Task: estimate the r²SCAN result for Al3CuZr12 [P4/mmm].
Answer: field gradient Vzz (Cu) -0.50 ×10²¹ V/m², field gradient's asymmetry (Cu) 0.00, quadrupole coupling size (Cu) 2.65 MHz and highest NQR line (Cu) 1.32 MHz

Task: estimate the r²SCAN+U result for Mn3Ga2O8 [C2/m].
Answer: field gradient Vzz (Ga) -2.34 ×10²¹ V/m², field gradient's asymmetry (Ga) 0.90, quadrupole coupling size (Ga) 9.69 MHz and highest NQR line (Ga) 5.46 MHz